DFT results

crystal, symmetry, method, result
NiB4, Cm, r2SCAN, interband ε_2 at 3 eV 10; interband ε_2 at 5 eV 8.4
GaPt4La2Ge3, P-4m2, r2SCAN, interband ε_2 at 0.5 eV 71; interband ε_2 at 0.75 eV 49; interband ε_2 at 1 eV 32; interband ε_2 at 1.25 eV 22; interband ε_2 at 1.5 eV 18; interband ε_2 at 2 eV 11
GeAs, R-3m, r²SCAN+rVV10, interband ε_2 at 0.5 eV 0.01; interband ε_2 at 0.75 eV 0.06; interband ε_2 at 1 eV 0.18; interband ε_2 at 1.25 eV 0.47; interband ε_2 at 1.5 eV 0.66; interband ε_2 at 2 eV 5.6
Bi2PdCa, P4/nmm, r²SCAN+rVV10, interband ε_2 at 3 eV 8.1; interband ε_2 at 5 eV 5.8
BaNi2Cu, R3m, r2SCAN, interband ε_2 at 0.5 eV 14; interband ε_2 at 0.75 eV 17; interband ε_2 at 1 eV 18; interband ε_2 at 1.25 eV 19; interband ε_2 at 1.5 eV 18; interband ε_2 at 2 eV 17
RuCrV2, P4/mmm, r2SCAN, interband ε_2 at 3 eV 34; interband ε_2 at 5 eV 10
Ag5MgCa2, I4/mmm, r2SCAN, interband ε_2 at 3 eV 4.6; interband ε_2 at 5 eV 3.1
RhRuV, P6_3/mmc, r2SCAN, interband ε_2 at 3 eV 33; interband ε_2 at 5 eV 8.6
NaCl-type HoP, -, r2SCAN, interband ε_2 at 3 eV 8.7; interband ε_2 at 5 eV 8.8
Ca3Pt7Au2, R-3m, r2SCAN, interband ε_2 at 0.5 eV 76; interband ε_2 at 0.75 eV 32; interband ε_2 at 1 eV 38; interband ε_2 at 1.25 eV 49; interband ε_2 at 1.5 eV 36; interband ε_2 at 2 eV 22
Pt2LaCaSi2, P-3m1, r2SCAN, interband ε_2 at 0.5 eV 64; interband ε_2 at 0.75 eV 30; interband ε_2 at 1 eV 18; interband ε_2 at 1.25 eV 20; interband ε_2 at 1.5 eV 17; interband ε_2 at 2 eV 11
Ag5IrCa6, Cmmm, r2SCAN, interband ε_2 at 0.5 eV 34; interband ε_2 at 0.75 eV 25; interband ε_2 at 1 eV 22; interband ε_2 at 1.25 eV 17; interband ε_2 at 1.5 eV 14; interband ε_2 at 2 eV 8.9
HoTiGe, P4/nmm, r2SCAN, interband ε_2 at 3 eV 12; interband ε_2 at 5 eV 8.0
In3SbTe2, I4/mmm, r²SCAN+rVV10, interband ε_2 at 0.5 eV 21; interband ε_2 at 0.75 eV 23; interband ε_2 at 1 eV 10; interband ε_2 at 1.25 eV 8.9; interband ε_2 at 1.5 eV 10; interband ε_2 at 2 eV 24
Ni2TiHf, P2_1/m, r2SCAN, interband ε_2 at 0.5 eV 55; interband ε_2 at 0.75 eV 56; interband ε_2 at 1 eV 43; interband ε_2 at 1.25 eV 35; interband ε_2 at 1.5 eV 27; interband ε_2 at 2 eV 21
Sc6AsP5, C2/m, r2SCAN, interband ε_2 at 0.5 eV 2.6; interband ε_2 at 0.75 eV 0.49; interband ε_2 at 1 eV 4.4; interband ε_2 at 1.25 eV 16; interband ε_2 at 1.5 eV 16; interband ε_2 at 2 eV 14